Calculated properties

When HfTa2WC4 in P2/m is calculated with HSE, the unit cell volume (Z = 2) is 177.4 Å³. When Cs2NaMoF6 in Fm-3m is calculated with r2SCAN+U, the unit cell volume (Z = 4) is 692.4 Å³ and the volume per atom is 17.31 Å³. When Mg2Hg2S3Se in R3m is calculated with r²SCAN, the unit cell volume (hexagonal axes) is 603.2 Å³ and the number of formula units Z is 3. We ran r2SCAN+rVV10 on CaY2Se4 in Cmmm and found that its unit cell volume is 379.7 Å³ and its number of atoms in the cell is 14. When BeZnSeTe in R3m is calculated with mBEEF, the unit cell volume (hexagonal axes, 12 atoms) is 273.6 Å³. We ran EAM (force field) on Fe2Pd2Ni5 in C2/m and found that its unit cell volume is 217.1 Å³ and its number of formula units Z is 2. When Lu2MnPt2 in Immm is calculated with GGA-PBEsol, the unit cell volume is 192.1 Å³, the number of atoms in the cell is 10 and the volume per atom is 19.21 Å³. We ran r2SCAN+rVV10 on AgMgGaTe3 in C222_1 and found that its unit cell volume is 747.8 Å³ and its number of formula units Z is 4. When BaLaS2F in P4/nmm is calculated with r²SCAN, the unit cell volume is 261.6 Å³ and the number of atoms in the cell is 10. When NaH in Fm-3m is calculated with GGA-PBEsol, the unit cell volume is 110.0 Å³, the number of atoms in the cell is 8 and the volume per atom is 13.75 Å³. When Cd2TeSe in Pna2_1 is calculated with HSE, the unit cell volume is 512.6 Å³ and the number of formula units Z is 4. We ran PET-MAD-S 1.6 (machine-learned potential) on Hg3ZnS4 in I-42m and found that its unit cell volume is 388.7 Å³ and its number of formula units Z is 2. When Au9Ag2CuIn3 in P3m1 is calculated with MACE-MPA-0 (machine-learned potential), the unit cell volume (15 atoms) is 315.3 Å³. We ran PET-OMat-S (machine-learned potential) on Pb3CdTe4 in I4/mmm and found that its unit cell volume (Z = 4) is 1085 Å³. We ran r2SCAN+D3(BJ) on CSe2 in P42/mnm and found that its unit cell volume is 184.5 Å³ and its number of atoms in the cell is 6. When GeSe15O32 in Cm is calculated with HSE06+D3, the unit cell volume is 1361 Å³, the number of atoms in the cell is 96 and the volume per atom is 14.18 Å³. We ran r²SCAN on FePd4 in C2/m and found that its unit cell volume is 435.9 Å³ and its number of formula units Z is 6. We ran LDA on Ge5Si3 in Pmm2 and found that its unit cell volume is 167.1 Å³, its number of formula units Z is 1 and its volume per atom is 20.88 Å³. We ran GGA-PBEsol on SnSi5Ge6 in Pmm2 and found that its unit cell volume (12 atoms) is 267.4 Å³ and its volume per atom is 22.28 Å³. When Bi2SeS2 in R3m is calculated with r²SCAN, the unit cell volume (hexagonal axes, 15 atoms) is 423.6 Å³. When Cs2ZnHfS4 in C2/c is calculated with r2SCAN+rVV10, the unit cell volume (64 atoms) is 1924 Å³ and the volume per atom is 30.06 Å³. We ran SevenNet-l3i5 (machine-learned potential) on WNb6 in I4/mmm and found that its unit cell volume (Z = 2) is 251.3 Å³. We ran GGA-PBEsol on AlIn2GaAs2Sb2 in Pmm2 and found that its unit cell volume is 227.8 Å³ and its number of atoms in the cell is 8. When polar orthorhombic ZrO2 is calculated with PET-MAD-S 1.6 (machine-learned potential), the unit cell volume is 136.4 Å³ and the number of atoms in the cell is 12.